Simulation summary

| crystal | space group | theory | remark | result |
|---|---|---|---|---|
| BaCu$_2$In$_5$ | Immm, no. 71 | r²SCAN | - | net moment 0.00 μB/formula unit |
| MgZr2TiN | P4/mmm | r²SCAN | - | magnetic moment 0.00 μB per formula unit |
| Bi$_2$MgCdZnI$_{12}$ | P312, no. 149 | r²SCAN | - | total spin moment per formula unit 0.00 μB |
| GaTi$_4$Ge$_2$AsO$_{16}$ | Pmma, no. 51 | r²SCAN | - | total magnetic moment 0.00 μB/formula unit |
| tetragonal LiCa3ErO5 | #82 | r²SCAN | 4f moments left out | total magnetic moment per formula unit 0.00 μB |
| LaMn$_4$Zn$_8$ | I4/mmm, no. 139 | GGA-PBEsol | another spin order may be lower | total magnetic moment per formula unit 9.99 μB |
| CsSrBr3 | Pnma | r²SCAN | - | magnetic moment per formula unit 0.00 μB |
| BaCo$_2$O$_3$ | P2/m, no. 10 | r²SCAN | another spin order may be lower | total spin moment 2.10 μB/formula unit |
| SbPO$_3$F$_4$ | P3m1, no. 156 | r2SCAN+D4 | - | total spin moment per formula unit 0.00 μB |
| Mn5TaW2O12 | P1 | r2SCAN+U | the magnetic order is undecided | total spin moment per formula unit 2.0 μB |
| PbGa2O5 | Cmcm | HSE | - | total spin moment 0.00 μB/formula unit |
| HfBe$_2$ | P6$_3$/mmc, no. 194 | r²SCAN | - | net moment 0.00 μB/formula unit |